Within r2SCAN, Mg2HfZrN4 (Imma, No. 74) is found to have a density of 6.84 g/cm³, an energy above competing phases of 17 meV/atom and a cohesive energy of 5.96 eV/atom.
Within r2SCAN, LuZn3 (P63/mmc) is found to have a density of 8.92 g/cm³, a cohesive energy of 2.50 eV/atom and a states at Fermi level of 0.39 per eV per atom.
Within r2SCAN, Cu2ZnTiSe4 (I-42m) is found to have a density of 5.26 g/cm³, an energy above competing phases of 71 meV/atom and a cohesive energy of 3.72 eV/atom.
NaVWO6 (Cm, No. 8) was studied in r2SCAN+rVV10, where its density equals 5.18 g/cm³, its energy above competing phases equals 8 meV/atom and its cohesive energy equals 5.94 eV/atom.
Ag2SnTe3 (Cc, No. 9) was studied in r2SCAN, where its density equals 5.91 g/cm³, its energy above competing phases equals -5 meV/atom and its cohesive energy equals 2.80 eV/atom.
TiV2Al (P4_2/mmc, No. 131) was studied in PBE, where its density equals 4.95 g/cm³, its cohesive energy equals 4.99 eV/atom and its states at Fermi level equals 1.62 per eV per atom.
Zn3V4(PO4)6 (P-1) was studied in r2SCAN+U, where its density equals 3.95 g/cm³ and its energy above competing phases equals -4 meV/atom.
Within r2SCAN+U, RbMo2F6 (I-4m2, No. 119) is found to have a density of 3.91 g/cm³ and an energy above competing phases of 132 meV/atom.